[r2SCAN meta-GGA] iron carbodiimide (FeCN2) (#187): total magnetic moment = 0.00 μB/formula unit
[r2SCAN meta-GGA] CoYGe3 (#107): total magnetic moment = 0.00 μB/formula unit
[r2SCAN meta-GGA] WTa2B2 (#127): total magnetic moment = 0.00 μB/formula unit
[r2SCAN+rVV10] ZrLiNSe (#59): total magnetic moment = 0.00 μB/formula unit
[r2SCAN+SOC] TiP (I41md): total magnetic moment = 0.72 μB/formula unit
[LAK] KEuPSe4 (P21/m): total magnetic moment = 7.0 μB/formula unit
[r2SCAN+U] TiHfMnO6 (#102): total magnetic moment = 0.00 μB/formula unit
[r2SCAN meta-GGA] Ba5Nb4MnO15 (R-3m) (remark: another spin order may be lower): total magnetic moment = 5.5 μB/formula unit
[r2SCAN meta-GGA] Au2NiZr (#59): total magnetic moment = 0.00 μB/formula unit
[r2SCAN+U] TiNpAcO6 (#149): total magnetic moment = 2.00 μB/formula unit
[r2SCAN+U] PuAgO3 (#62): total magnetic moment = 3.0 μB/formula unit
[HSEsol] SnCrSrBaO6 (#216): total magnetic moment = 2.0 μB/formula unit
[r2SCAN meta-GGA] TlTiPd2 (#225): total magnetic moment = 0.00 μB/formula unit
[r2SCAN+U+rVV10] thallium metavanadate (TlVO3) (#57): total magnetic moment = 0.00 μB/formula unit
[r2SCAN meta-GGA] hexagonal Cu5Yb: total magnetic moment = 0.00 μB/formula unit
[BEEF-vdW] Ru2Co3Rh3 (#10) (remark: another spin order may be lower): total magnetic moment = 4.75 μB/formula unit
[r2SCAN meta-GGA] Al4MgSiAs6 (#122): total magnetic moment = 0.00 μB/formula unit
[SCAN] RuTi3 (#225) (remark: other calculations of this phase find no net moment): total magnetic moment = 2.99 μB/formula unit
[r2SCAN meta-GGA] Ru3Co (#194): total magnetic moment = 0.00 μB/formula unit
[r2SCAN meta-GGA] Rb3NaRu2O8 (P-3m1): total magnetic moment = 0.00 μB/formula unit
[PBEsol+SOC] GaCo2Ge (#225): total magnetic moment = 1.17 μB/formula unit
[r2SCAN+U+rVV10] Cs2FeCl4 (I4/mmm): total magnetic moment = 0.00 μB/formula unit
[r2SCAN+U] Zn3NiO4 (Cm) (remark: the magnetic order is undecided): total magnetic moment = 0.00 μB/formula unit
[r2SCAN meta-GGA] InY4S2 (#63): total magnetic moment = 0.00 μB/formula unit